Calculated properties

- A15 AuZr3: r²SCAN volume of the unit cell 167.1 Å³, number of formula units Z 2, volume per atom 20.89 Å³
- W3HfO8 [Immm, #71]: GGA-PBE volume of the unit cell 281.7 Å³, number of formula units Z 2, volume per atom 11.74 Å³
- PbAgCa2 [Amm2, #38]: PET-MAD-S 1.6 (machine-learned potential) volume of the unit cell (Z = 2) 231.4 Å³
- AgAuSr [P-6m2, #187]: MACE-MPA-0 (machine-learned potential) volume of the unit cell 81.31 Å³, number of atoms in the cell 3
- BiTlO3 [R3c, #161]: r²SCAN volume of the unit cell (hexagonal axes) 467.1 Å³, number of atoms in the cell 30
- Cu3KTe2 [C2/m, #12]: r²SCANh volume of the unit cell (Z = 4) 567.6 Å³
- Bi4Sc3ThAc2Sb2 [C2/m, #12]: r²SCAN volume of the unit cell 769.7 Å³, number of formula units Z 2
- Ni2LaB2C [I4/mmm, #139]: PET-OMat-S (machine-learned potential) volume of the unit cell 140.5 Å³, number of atoms in the cell 12
- AlInAsSb [Pmm2, #25]: PET-OMAD-S (machine-learned potential) volume of the unit cell 226.9 Å³, number of atoms in the cell 8
- W2Ta [I4/mmm, #139]: revPBE volume of the unit cell (6 atoms) 101.3 Å³, volume per atom 16.88 Å³
- Ag3Li2NaC6 [R32, #155]: GGA-PBEsol volume of the unit cell (hexagonal axes) 636.1 Å³, number of formula units Z 3, volume per atom 17.67 Å³
- Rh4Ir [I4/m, #87]: GGA-PBEsol volume of the unit cell (10 atoms) 136.0 Å³
- ZnNiSi [P4/nmm, #129]: r²SCAN volume of the unit cell (6 atoms) 79.02 Å³
- Ir3TaO8 [Cmmm, #65]: SevenNet-l3i5 (machine-learned potential) volume of the unit cell (Z = 2) 271.7 Å³, volume per atom 11.32 Å³
- Pb4Te3Se [Pm-3m]: rev-vdW-DF2 volume of the unit cell (8 atoms) 267.0 Å³
- Fr2NaInF6 [Fm-3m]: HSE volume of the unit cell 751.8 Å³, number of atoms in the cell 40, volume per atom 18.80 Å³